Calculated properties

GGA-PBEsol predicts that Ga4Pt (#68) has a unit-cell volume (Z = 4) of 350.6 Å³.

r²SCAN gives Sn2Ni2Ca13 (#71) a volume of the conventional unit cell of 1113 Å³ and a number of formula units Z of 2.

GGA-PBEsol predicts that PtMo5Nb6 (#71) has a volume of the unit cell (Z = 2) of 390.7 Å³ and a volume per atom of 16.28 Å³.

WC gives Ti2VSiC4 (#156) a unit-cell volume of 95.35 Å³ and a number of atoms in the cell of 8.

r²SCAN predicts that Sc3Al (P63/mmc) has a volume of the conventional unit cell (Z = 2) of 174.0 Å³.

PET-OMAD-S (machine-learned potential) predicts that AlIn4P2As3 (#5) has a unit-cell volume of 517.4 Å³ and a number of formula units Z of 2.

GGA-PBE gives AuPd6Fe (#123) a cell volume V of 122.4 Å³ and a number of formula units Z of 1.

PET-OMat-S (machine-learned potential) gives Pt2NbGe3 (#6) a cell volume (Z = 1) of 104.6 Å³.

r²SCAN gives RuPtP (Pnma) a unit cell volume of 174.5 Å³ and a number of formula units Z of 4.

HSE06 gives Ag8TaZr (#12) a unit cell volume (Z = 2) of 357.9 Å³ and a volume per atom of 17.90 Å³.

r2SCAN+U gives V4Mo2O13 (C2/m) a volume of the conventional unit cell of 465.1 Å³ and a number of atoms in the cell of 38.

r²SCAN predicts that Cd2MgTe3 (#156) has a unit cell volume (12 atoms) of 417.1 Å³.